Calculated properties

Formula; Space group; Functional; Result
Ge3MoNb2Si3; C2; GGA-PBEsol; "cell volume (18 atoms) 265.5 Å³; volume per atom 14.75 Å³"
LuO3Y; P63/mmc; GGA-PBEsol; "cell volume 144.5 Å³; number of atoms in the cell 10"
ordered Zr0.8Ti0.2In; P4/mmm; r²SCAN; "cell volume 214.4 Å³; number of atoms in the cell 10; volume per atom 21.44 Å³"
Mg2N3Nb; C2/c; r²SCAN; "cell volume 248.2 Å³; number of atoms in the cell 24; volume per atom 10.34 Å³"
Cl8K6Mg; I4/mmm; r²SCAN; "cell volume 908.1 Å³; number of formula units Z 2; volume per atom 30.27 Å³"
AsPdRe; P31m; GGA-PBE; cell volume (9 atoms) 141.2 Å³
Ge3O6Ti; P4/mmm; GGA-PBEsol; cell volume (10 atoms) 108.8 Å³
PdSnZr; Pnma; GGA-PBEsol; "cell volume 230.5 Å³; number of atoms in the cell 12; volume per atom 19.21 Å³"
C2HfSi; P3m1; MACE-MPA-0 (machine-learned potential); "cell volume 158.8 Å³; number of formula units Z 3"
AlCo2Fe; Cmcm; PET-OMat-S (machine-learned potential); "cell volume 370.4 Å³; number of formula units Z 8; volume per atom 11.57 Å³"
C3NbSiW; P3m1; r²SCAN+SOC; "cell volume 74.43 Å³; number of formula units Z 1"
Mo5N6Nb; P-3m1; GGA-PBE; "cell volume 122.1 Å³; number of atoms in the cell 12; volume per atom 10.17 Å³"
cubic perovskite BaMoO3; -; MS2; "cell volume 65.71 Å³; number of atoms in the cell 5; volume per atom 13.14 Å³"
MoN2Y; C2/m; r²SCAN; "cell volume 189.6 Å³; number of formula units Z 4"
Mo2S2Te4W; P3m1; r²SCAN+D3(BJ); cell volume (Z = 1) 209.5 Å³
Ba2Au5Al5; Amm2; r²SCAN; "cell volume 514.6 Å³; number of formula units Z 2; volume per atom 21.44 Å³"